Computed values

[r2SCAN+rVV10] Bi4Te3S3 (R3m): vibrational free energy at 50 K = 19 meV/atom, vibrational free energy at 100 K = 12 meV/atom, vibrational free energy at 200 K = -18 meV/atom, vibrational free energy at 298 K = -59 meV/atom, vibrational free energy at 600 K = -228 meV/atom, vibrational free energy at 1000 K = -513 meV/atom
[r2SCAN+rVV10] Cs₄Ga₂Se₅ (P1̄): vibrational free energy at 50 K = 18 meV/atom, vibrational free energy at 100 K = 9 meV/atom, vibrational free energy at 200 K = -24 meV/atom, vibrational free energy at 298 K = -68 meV/atom, vibrational free energy at 600 K = -248 meV/atom, vibrational free energy at 1000 K = -545 meV/atom